Computed values

compound; symmetry; case; method; intrinsic (phonon-limited) resistivity ρe-ph at T = 300 K (r²SCAN plus SOC correction, if any) [μΩ·cm]; electrical resistivity due to phonon scattering at 300 K in the direction of highest conductivity (r²SCAN plus any spin-orbit coupling correction) [μΩ·cm]; ρ_max/ρ_min over directions (r2SCAN, SOC-corrected where applicable); electron mean free path λ at 300 K (r2SCAN, with any SOC correction) [nm]; electron mean free time in the Drude model at 300 K [fs]; r2SCAN square-wire resistivity ρ (w = 8 nm, T = 300 K, any SOC correction included) [μΩ·cm]
C4Hf2Ti3; C2/m; spin-orbit: if heavy; the Boltzmann equation for a metal (on r2SCAN's electron-phonon coupling, with PBEsol's spin-orbit correction); 22.84; 16.36; 2.55; 8.6; 18.39; 29.8